DFT results

Calculations on Y₄Nb₂Al₃C₃ in No. 15 with DFT-r2SCAN yield a nearest-neighbour Nb–C distance of 2.14 Å, a nearest-neighbour Y–C distance of 2.49 Å and a closest Al–Al contact distance of 2.61 Å. With DFT-r2SCAN, we obtain for YbClF in No. 129 (for T = 600 K) an upper cut-off frequency enclosing 50% of the integrated spectral thermal conductivity κ(ω) for 100 nm grains of 61 cm-1 and an upper cut-off frequency enclosing 90% of the integrated spectral thermal conductivity κ(ω) for 100 nm grains of 277 cm-1. With DFT-r2SCAN, we obtain for RhRu₂O₆ in No. 65 a magnetic moment of 0.03 μB/atom. Calculations on Y3TaO7 in C2221 with r2SCAN+rVV10 yield a magnetic moment of 0.00 μB/atom.